Simulation summary

At the r²SCAN level, WC-type CMo shows a states at the Fermi level of 0.19 per eV per atom.